DFT results

LiPd<sub>4</sub>O<sub>5</sub> [#10] by isotropic Eliashberg theory in PBEsol → superconducting temperature by isotropic Eliashberg theory 0.0 K
CoNi<sub>3</sub>H<sub>8</sub> [#221] by isotropic Eliashberg theory in PBEsol → superconducting temperature by isotropic Eliashberg theory 0.0 K